Calculated properties

hybrid DFT (HSE06) predicts that rock-salt NbN has a lattice parameter a of 4.380 Å. In the lab, it shows a = 4.385 Å (cubic, combustion-synthesized powder).
DFT (r2SCAN) predicts that Co$_{9}$Th$_{5}$Si$_{11}$ (I$\bar{4}$, tetragonal) has a maximum on-site magnetic moment of 0.91 μ_B, a magnetization of 0.20 T, an abs(P(E$_{F}$)) of 12 % and an energy advantage of parallel spin alignment over the best alternative arrangement of 8 meV per magnetic atom.
DFT (r2SCAN) predicts that InHo$_{2}$(10$\bar{1}$0) surface (P6$_{3}$/mmc, hexagonal) (top layer HoIn, then 2 Ho) has a work function φ of 3.57 eV.
r2SCAN+rVV10 gives Cs2Pu2Cl7 (Cmmm) a DOS(E$_{F}$) (with SOC) of 0.83 per eV per atom.
DFT (r2SCAN) predicts that AlLa$_{2}$Si (Pmc2$_{1}$, orthorhombic) has an unscreened plasma frequency of 2.00 eV, a root mean square (RMS) electron velocity on the Fermi surface of 3.06 ×10⁵ m/s, a product of electrical resistivity ρ and carrier mean free path λ of 39.7 ×10⁻¹⁶ Ω m², a min. plasma freq. of 1.19 eV, a maximum Drude plasma frequency of 2.85 eV and a ρλ product along the best axis of 22.4 ×10⁻¹⁶ Ω m².
hybrid DFT (HSE06) predicts that Sn on As's site in As2Se2S (C2/m) (site 4i at 0.11 0 0.42) has a transition level (+/−) above E$_{v}$ of 0.34 eV and a transition level (+/−) below E$_{c}$ of 0.77 eV.
HSEsol predicts that ordered In$_{0.25}$Al$_{0.75}$N (P3m1, trigonal) (+1.6% biaxial strain in the (0001) plane) has a calculated min. direct gap of 2.627 eV.
DFT (r2SCAN) gives Al$_{6}$Au$_{2}$Ba$_{2}$Ge$_{3}$ (I4mm, tetragonal) a reflectance at a wavelength of 450 nm of 51 %, a reflectance at a wavelength of 550 nm of 51 %, a reflectance at a wavelength of 633 nm of 45 % and a reflectance at a wavelength of 650 nm of 44 %.